{"formula": "YSc2Al9", "sg": "P6_3/mmc", "xc": "r²SCAN", "ρ [g/cm^3]": 3.28, "energy above the convex hull of competing phases [meV per atom]": 32, "energy of cohesion [eV/atom]": 4.16, "DOS at the Fermi level [per eV per atom]": 0.33}
{"formula": "PbZrO4", "sg": "P2/c", "xc": "r2SCAN+rVV10", "ρ [g/cm^3]": 7.72, "energy above the convex hull of competing phases [meV per atom]": 39, "energy of cohesion [eV/atom]": 5.79}
{"formula": "WCoB", "sg": "Pnma", "xc": "r²SCAN", "ρ [g/cm^3]": 13.92, "energy of cohesion [eV/atom]": 6.67, "DOS at the Fermi level [per eV per atom]": 0.197, "expt.": "density 13.69 g/cm³"}
{"formula": "glassy (SiO2)0.63(MgO)0.37", "xc": "r2SCAN+rVV10", "remark": "a learned potential made the glass", "mass density [g/cm^3]": 2.60}
{"formula": "YGa3", "sg": "P6_3/mmc", "xc": "r²SCAN", "ρ [g/cm^3]": 6.45, "energy above the convex hull of competing phases [meV per atom]": 8, "energy of cohesion [eV/atom]": 3.74, "DOS at the Fermi level [per eV per atom]": 0.25}
{"formula": "glassy (HfO2)0.624(Al2O3)0.156(SiO2)0.22", "xc": "r2SCAN+rVV10", "remark": "a learned potential made the glass", "mass density [g/cm^3]": 6.509, "elastic modulus [GPa]": 126.333, "mean cationic coordination number ⟨CN⟩": 5.344, "average bond length [Å]": 1.966, "per-atom formation energy [eV/atom]": -3.432}
{"formula": "CrTiO4", "sg": "I4_1/amd", "xc": "r2SCAN+U", "ρ [g/cm^3]": 5.09, "energy above the convex hull of competing phases [meV per atom]": 280}
{"formula": "La3BiS3", "sg": "R3c", "xc": "r2SCAN+rVV10", "ρ [g/cm^3]": 6.51, "energy above the convex hull of competing phases [meV per atom]": 57, "energy of cohesion [eV/atom]": 5.61}
{"formula": "K3Na4Si3(BF4)F18", "sg": "Imm2", "xc": "r²SCAN", "ρ [g/cm^3]": 2.81}
{"formula": "Cs10Mg7Zn3As10", "sg": "C222", "xc": "r2SCAN+rVV10", "ρ [g/cm^3]": 4.62, "energy above the convex hull of competing phases [meV per atom]": 7, "energy of cohesion [eV/atom]": 2.64}
{"formula": "LuMn2", "sg": "Cmcm", "xc": "r²SCAN", "ρ [g/cm^3]": 8.63, "energy above the convex hull of competing phases [meV per atom]": 15, "energy of cohesion [eV/atom]": 3.70, "DOS at the Fermi level [per eV per atom]": 0.72}
{"formula": "Nb5Se8", "sg": "C2/m", "xc": "r2SCAN+rVV10", "ρ [g/cm^3]": 6.73, "energy above the convex hull of competing phases [meV per atom]": 36, "energy of cohesion [eV/atom]": 5.28, "DOS at the Fermi level [per eV per atom]": 0.28}
{"formula": "Y2ZnRuO6", "sg": "P2_12_12_1", "xc": "r²SCAN", "ρ [g/cm^3]": 5.92, "energy above the convex hull of competing phases [meV per atom]": 54, "energy of cohesion [eV/atom]": 5.90}
{"formula": "PtIr2O6", "sg": "P2/m", "xc": "r²SCAN", "ρ [g/cm^3]": 11.69, "energy above the convex hull of competing phases [meV per atom]": 9, "energy of cohesion [eV/atom]": 4.94, "DOS at the Fermi level [per eV per atom]": 0.34}
{"formula": "TlBaAg2Te4", "sg": "Cmcm", "case": "nonmagnetic calculation", "xc": "r²SCAN", "ρ [g/cm^3]": 7.08, "energy of cohesion [eV/atom]": 3.04, "DOS at the Fermi level [per eV per atom]": 0.195}
{"formula": "Bi3SbSe4Cl4", "sg": "Cm", "xc": "rVV10", "ρ [g/cm^3]": 5.550, "average nearest-neighbor distance [Å]": 2.852, "a-axis length [Å]": 12.01, "cell parameter along the b axis [Å]": 8.300, "lattice parameter c [Å]": 9.361, "conventional unit cell angle β [°]": 129.3}
{"formula": "BaPtZnIn2", "sg": "P4/nmm", "xc": "r²SCAN", "ρ [g/cm^3]": 8.32}
{"formula": "Mg5ScS6", "sg": "C2/m", "xc": "r²SCAN", "ρ [g/cm^3]": 2.78}
{"formula": "LaY2Ni2CuSi5S", "sg": "Pmmn", "xc": "r²SCAN", "ρ [g/cm^3]": 5.41, "energy above the convex hull of competing phases [meV per atom]": 33, "energy of cohesion [eV/atom]": 5.30, "DOS at the Fermi level [per eV per atom]": 0.23}
{"formula": "LiBaAlF6", "sg": "P21/c", "xc": "r²SCAN", "ρ [g/cm^3]": 4.12, "energy above the convex hull of competing phases [meV per atom]": -2, "energy of cohesion [eV/atom]": 5.26}
{"formula": "Be3WMo2N6", "sg": "Cm", "xc": "r²SCAN", "ρ [g/cm^3]": 7.39, "energy above the convex hull of competing phases [meV per atom]": 183, "energy of cohesion [eV/atom]": 5.68}
{"formula": "glassy Ge8As28Se59S5 (at.%)", "xc": "r2SCAN+rVV10", "remark": "a learned potential made the glass", "mass density [g/cm^3]": 4.239, "elastic modulus [GPa]": 14.321, "mean coordination number (MCN)": 2.437, "average bond length [Å]": 2.398, "per-atom formation energy [eV/atom]": -0.081}
{"formula": "SiO2", "sg": "Immm", "xc": "r²SCAN", "ρ [g/cm^3]": 1.51, "energy above the convex hull of competing phases [meV per atom]": 28, "energy of cohesion [eV/atom]": 6.44, "expt.": "SiO2 (amorphous, silica glass): density 2.21 g/cm³; SiO2 (phase not stated): cohesive energy 424 kcal/mol"}
{"formula": "Ru3B4", "sg": "Immm", "xc": "r²SCAN", "ρ [g/cm^3]": 8.93, "energy above the convex hull of competing phases [meV per atom]": 253, "energy of cohesion [eV/atom]": 6.34, "DOS at the Fermi level [per eV per atom]": 0.36}
{"formula": "glassy (HfO2)0.514(La2O3)0.215(Al2O3)0.174(ZrO2)0.097", "xc": "r2SCAN+rVV10", "remark": "a learned potential made the glass", "mass density [g/cm^3]": 6.72}
{"formula": "Nb2AgO6", "sg": "P-1", "xc": "PBEsol", "ρ [g/cm^3]": 5.492, "average nearest-neighbor distance [Å]": 1.891, "a-axis length [Å]": 3.845, "cell parameter along the b axis [Å]": 5.276, "lattice parameter c [Å]": 6.671, "mean distance d_avg of the 5 nearest atoms from the Nb site [Å]": 1.964}
{"formula": "Cu3S2", "sg": "P-42_1m", "xc": "r²SCAN", "ρ [g/cm^3]": 5.54, "energy above the convex hull of competing phases [meV per atom]": -14, "energy of cohesion [eV/atom]": 3.78, "DOS at the Fermi level [per eV per atom]": 0.65}
{"formula": "rhombohedral Cr2S3", "sg": "R-3", "xc": "r²SCAN", "ρ [g/cm^3]": 3.86, "energy above the convex hull of competing phases [meV per atom]": -53, "energy of cohesion [eV/atom]": 4.20, "expt.": "density 3.77 g/cm³ (rhombohedral); Cr2S3 (phase not stated): cohesive energy 4.05 eV per atom (heats of formation)"}
{"formula": "MnW3(PO4)6", "sg": "R3", "xc": "r2SCAN+U", "ρ [g/cm^3]": 4.15}
{"formula": "AgBiS2", "sg": "C2/c", "xc": "r²SCAN", "ρ [g/cm^3]": 6.98, "energy above the convex hull of competing phases [meV per atom]": 41, "energy of cohesion [eV/atom]": 3.04, "expt.": "AgBiS2 (matildite, P-3m1): density 7.07 g/cm³"}
{"formula": "Pd4ZnAl3", "sg": "R3", "xc": "r²SCAN", "ρ [g/cm^3]": 8.25, "energy above the convex hull of competing phases [meV per atom]": 33, "energy of cohesion [eV/atom]": 4.39, "DOS at the Fermi level [per eV per atom]": 0.40}
{"formula": "YMoSe3", "sg": "P-1", "xc": "r2SCAN+rVV10", "ρ [g/cm^3]": 6.27, "energy above the convex hull of competing phases [meV per atom]": 153, "energy of cohesion [eV/atom]": 4.97}